Calculated properties

Task: estimate the r²SCAN result for a H interstitial in tetragonal ZnIn2GeN4 [I-42m] (remark: may include the filling of a band).
Answer: binding energy of one added H atom -0.71 eV

Q: What does r²SCAN give for a H interstitial in hexagonal TaGeSi [P6_122]?
A: The binding energy of one added H atom is -0.95 eV, the volume that one added H atom takes up is 3.5 Å³ and the change of the cell's net moment with one H atom added is 0.00 μB.